First-principles data

orthorhombic CaY$_2$HfSe$_6$ (Cmcm)
functional: r²SCAN
crystal density: 4.95 g/cm3
ΔE vs. competing phases: 31 meV per atom
atomization energy per atom: 5.18 eV per atom

NaSc₂O₆P (#2), no spin
functional: r2SCAN+rVV10
crystal density: 3.48 g/cm3
atomization energy per atom: 6.20 eV per atom

60SnO$_2$–40ZnO glass (mol%)
functional: r2SCAN+rVV10
remark: a learned potential made the glass
mass per unit volume: 6.378 g/cm3
modulus of elasticity: 119.402 GPa
average cation coordination number: 5.361
mean bond distance: 2.050 angstrom
formation energy: -1.704 eV per atom

monoclinic Sc$_2$Te$_2$S (C2/m)
functional: r2SCAN+rVV10
crystal density: 4.55 g/cm3
ΔE vs. competing phases: 17 meV per atom
atomization energy per atom: 4.98 eV per atom

D019 Ti$_3$Ga
functional: r²SCAN
crystal density: 5.48 g/cm3
ΔE vs. competing phases: 0 meV per atom
density of states at the Fermi level: 0.60 per eV per atom

monoclinic V$_9$Mo (C2/m)
functional: r²SCAN
crystal density: 6.73 g/cm3

Cs4Hf2OF12 (P1)
functional: r2SCAN+rVV10
crystal density: 5.31 g/cm3
ΔE vs. competing phases: 143 meV per atom
atomization energy per atom: 5.00 eV per atom

triclinic FeSi$_3$P$_5$ (P1)
functional: r2SCAN+rVV10
crystal density: 3.25 g/cm3
ΔE vs. competing phases: 94 meV per atom
atomization energy per atom: 4.31 eV per atom

orthorhombic Hg1 Pb1 S1 Se4 Sn4 Te1 (Cmmm, no. 65)
functional: r²SCAN
crystal density: 6.834 g/cm3
nearest-neighbor distance averaged over all atoms: 2.909 angstrom
unit cell dimension a: 5.930 angstrom
cell length b: 18.21 angstrom
unit-cell edge length c: 6.111 angstrom
mean nearest-neighbour (NN) distance of lead for a coordination number of 6: 3.045 angstrom

rhombohedral CaGeF$_6$ (R$\bar{3}$)
functional: r²SCAN
crystal density: 3.28 g/cm3
ΔE vs. competing phases: -38 meV per atom
atomization energy per atom: 4.71 eV per atom

Cd5S2SeTe2 (R-3m)
functional: r²SCAN
crystal density: 6.657 g/cm3
nearest-neighbor distance averaged over all atoms: 2.850 angstrom
unit cell dimension a: 4.063 angstrom
unit-cell edge length c: 50.28 angstrom
Cd-site bond length averaged over the 6 nearest neighbours: 2.886 angstrom

monoclinic CoPd$_{11}$Si$_4$ (Pm)
functional: r²SCAN
crystal density: 9.71 g/cm3
ΔE vs. competing phases: 49 meV per atom
atomization energy per atom: 4.82 eV per atom
density of states at the Fermi level: 0.28 per eV per atom

tetragonal PtCuAgZn (P4mm)
functional: r²SCAN
crystal density: 12.56 g/cm3
nearest-neighbor distance averaged over all atoms: 2.587 angstrom
unit cell dimension a: 2.874 angstrom
unit-cell edge length c: 6.916 angstrom
Cu-site bond length averaged over the 12 nearest neighbours: 2.698 angstrom

Mn2VO6 (P42/mnm)
functional: r2SCAN+U
crystal density: 4.99 g/cm3
ΔE vs. competing phases: 16 meV per atom

tetragonal Pd$_3$RhNi$_4$As$_2$P$_2$ (I4mm)
functional: GGA-PBEsol
crystal density: 9.313 g/cm3
nearest-neighbor distance averaged over all atoms: 2.294 angstrom
unit cell dimension a: 5.064 angstrom
unit-cell edge length c: 12.08 angstrom
nearest-neighbor distance averaged over Rh atoms: 2.249 angstrom
nearest-neighbor distance averaged over Pd atoms: 2.366 angstrom

orthorhombic Pt$_7$Ag$_3$ (Amm2)
functional: r²SCAN
crystal density: 17.81 g/cm3
ΔE vs. competing phases: 73 meV per atom
atomization energy per atom: 4.81 eV per atom
density of states at the Fermi level: 0.98 per eV per atom